Simulation summary

PET-MAD-S 1.6 (machine-learned potential) predicts that chalcopyrite CuAlSe2 [I-42d] has a unit-cell volume of 346.1 Å³ and a number of formula units Z of 4. DFT (r2SCAN) gives Ba2Cu2ThS5 [C2/m] a unit-cell volume (Z = 2) of 480.4 Å³. DFT (r2SCAN) gives LaPt2Sb2 [P21/m] a unit-cell volume of 230.2 Å³, a number of formula units Z of 2 and a volume per atom of 23.02 Å³. DFT (r2SCAN) predicts that Sc2Ti2MnRh5 [R-3m] has a unit-cell volume (hexagonal axes, 30 atoms) of 460.8 Å³. DFT (PBEsol) gives YAl3N4 [Pmmm] a unit-cell volume (8 atoms) of 80.21 Å³. DFT (PBEsol) gives diamond cubic Sn a unit-cell volume (8 atoms) of 279.5 Å³. MACE-MPA-0 (machine-learned potential) predicts that Cd2Ta2O7 [Fd-3m] has a unit-cell volume of 1167 Å³ and a number of formula units Z of 8. r2SCAN+SOC predicts that MgCaTe2 [P4/mmm] has a unit-cell volume (4 atoms) of 118.6 Å³. r2SCAN+rVV10 gives BaCa3As2O [I4mm] a unit-cell volume (Z = 2) of 345.4 Å³ and a volume per atom of 24.67 Å³. hybrid DFT (HSE06) gives Pt5Cu [P-6m2] a unit-cell volume (6 atoms) of 88.61 Å³. DFT (r2SCAN) gives Ti4C3P [R-3m] a unit-cell volume (hexagonal axes, Z = 3) of 272.9 Å³. DFT (r2SCAN) predicts that Sr3H2(BH4)2F2 [P21/c] has a unit-cell volume (68 atoms) of 747.3 Å³. DFT (r2SCAN) predicts that TaOs [Cmmm] has a unit-cell volume of 256.0 Å³, a number of formula units Z of 8 and a volume per atom of 16.00 Å³. hybrid DFT (HSE06) gives RbSn2Br5 [I4/mcm] a unit-cell volume of 1117 Å³ and a number of atoms in the cell of 32. DFT (PBEsol) predicts that HgZnSnSe2S2 [C2] has a unit-cell volume of 352.7 Å³ and a number of atoms in the cell of 14. DFT (r2SCAN) gives Sc4MgRu3 [P4/mmm] a unit-cell volume (Z = 1) of 140.1 Å³. DFT (r2SCAN) gives BiCu2O4 [Fddd] a unit-cell volume of 698.3 Å³, a number of formula units Z of 8 and a volume per atom of 12.47 Å³. DFT (r2SCAN) predicts that Ca2Al2O5 [Ima2] has a unit-cell volume of 406.1 Å³ and a number of formula units Z of 4. SevenNet-0 (machine-learned potential) gives CdLaAu2Zn2 [P-3m1] a unit-cell volume of 126.8 Å³ and a number of atoms in the cell of 6. DFT (LDA) predicts that InAlO3 [C2/m] has a unit-cell volume of 212.9 Å³ and a number of atoms in the cell of 20. optB88-vdW predicts that SrMn2Te3 [P-3m1] (remark: not the ground state) has a unit-cell volume of 173.3 Å³, a number of formula units Z of 1 and a volume per atom of 28.88 Å³. DFT (LDA) gives SnS2 [P42/nmc] a unit-cell volume (6 atoms) of 143.2 Å³. PET-MAD-S 1.6 (machine-learned potential) predicts that Hg4SSe3 [Cm] has a unit-cell volume of 462.2 Å³ and a number of formula units Z of 2. GAM gives ZrNb2CN2 [I4/mmm] a unit-cell volume of 138.0 Å³, a number of atoms in the cell of 12 and a volume per atom of 11.50 Å³.